Simulation summary

Formula & Symmetry & Case & Method & Remark & Result \\
\hline
Al₂AsGa₂Sb₃ & Pmm2 & - & r2SCAN & - & mean electron mass 0.13 electron masses \\
TiMnAl2 & Cmcm & - & r2SCAN & - & net moment 0.65 μB per atom \\
Au₃Ba₄Sr & Cc & - & r2SCAN & - & plasma frequency 1.62 eV; rms Fermi velocity 2.69 ×10⁵ m/s; resistivity times mean free path 54.3 ×10⁻¹⁶ Ω m²; lowest plasma frequency 1.39 eV; highest plasma frequency 1.92 eV; resistivity times mean free path along best axis 39.0 ×10⁻¹⁶ Ω m² \\
RbKGa3 & I4/mmm & - & HSE06 & - & computed least direct gap 0.71 eV; computed band gap with spin-orbit coupling 0.57 eV \\
GePd₂Pt & P4/mmm & - & r2SCAN & - & electrons per atom (filled shells, Ge 4p) 2.5; band centre from the Fermi level (filled shells, Ge 4p) -5.00 eV \\
AuInZr & F4̄3m & - & r2SCAN & - & lowest optical phonon at the zone centre (negative if imaginary) 153.6 cm⁻¹; mean lattice thermal conductivity at 300 K 12.83 W/(m K); mean lattice thermal conductivity at 300 K with a single isotope of each element 12.94 W/(m K) \\
ClLaTe & P4/nmm & T = 600 K & r2SCAN+rVV10 & - & lattice thermal conductivity 2.1 W/(m K); isotopically pure lattice thermal conductivity 2.1 W/(m K); lattice thermal conductivity in 100 nm grains 1.8 W/(m K); lattice thermal diffusivity 1.4 mm²/s; isochoric heat capacity 1.45 MJ/(m³ K); heat capacity weighted anharmonic linewidth percent of frequency 3.7 \\
CoRu₃Sc₄ & I4/mmm & - & r2SCAN & - & net moment 0.00 μB per atom \\
GaN₂Sc & P2/m & +2.4% isotropic strain within the (100) plane & HSE06 & - & lowest optical phonon at the zone centre (negative if imaginary) -97.65 cm⁻¹ \\
VZn₃ on a ZnTe(001) substrate & - & - & r2SCAN with HSE06 band edges & this method failed its lab check & electron barrier 1.39 eV; hole barrier 0.57 eV \\
Y6Al7 & R-3m & - & r2SCAN & - & states at the Fermi level 0.61 per eV per atom \\
As₂CaRb₂Zn & Ibam & - & r2SCAN+rVV10 & - & nearest neighbours (Zn–As) 2.64 Å; nearest neighbours (Ca–As) 2.89 Å; nearest neighbours (Rb–As) 3.35 Å \\
γ-Ni₂O₄Si & - & +0.8% isotropic strain within the (110) plane & HSE06 & - & lowest optical phonon at the zone centre (negative if imaginary) 162.1 cm⁻¹ \\
Hf₂InIr & P4/mmm & - & r2SCAN & - & sizes of spin moments (with spin-orbit coupling, Hf) 0.15 μB \\
Al₃CuLa & I4mm & - & r2SCAN & - & shear modulus 58 GPa; Young's modulus 141 GPa \\
Co₁₁CuO₁₆ & P2/m & - & r2SCAN+U & - & hole mass (along b) 2.3 m_e; hole mass (at 9° from a) 8.4 m_e; hole mass (at 9° from the normal to the ab plane) 48 m_e \\
C₂F₆S & P2₁/m & - & LDA & - & computed smallest direct gap 4.530 eV \\
As₂TiZr₆ & P6̄2m & - & r2SCAN & - & volume 20.5 Å³ per atom \\
As₃Ca₂GaRh₄ & P4̄m2 & - & r2SCAN & - & states at the Fermi level per eV per atom of its element (Ca 3d) 0.32; states at the Fermi level per eV per atom of its element (Rh 4d) 0.46; states at the Fermi level per eV per atom of its element (Ga 4s) 0.050; states at the Fermi level per eV per atom of its element (Ga 4p) 0.41; states at the Fermi level per eV per atom of its element (As 4s) 0.022; states at the Fermi level per eV per atom of its element (As 4p) 0.35 \\
F₆IrTl & R3̄ & - & r2SCAN & - & electrons per atom (filled shells, F 2p) 5.5; band centre from the valence band top (filled shells, F 2p) -4.37 eV \\
As₄Ba₃In₂ & C2/c & T = 300 K & r2SCAN+rVV10 & - & median free path (heat carriers) 36 nm; median speed (heat carriers) 1.9 km/s; median lifetime (heat carriers) 17 ps \\
BaMg2Ag4Zn & R-3m & - & optB88-vdW & - & density of states within about 0.2 eV of the Fermi level 0.428 states/eV per atom \\
Sc5GeSb2 & Pnma & - & r2SCAN & - & field gradient Vzz (Ge) 4.53 ×10²¹ V/m²; field gradient's asymmetry (Ge) 0.14; quadrupole coupling size (Ge) 21.5 MHz; highest NQR line (Ge) 3.57 MHz; field gradient Vzz (Sb) -4.48 ×10²¹ V/m²; field gradient's asymmetry (Sb) 0.91 \\
CuNi₄Zn₃ & R3̄m & - & r2SCAN & - & states at the Fermi level 0.50 per eV per atom \\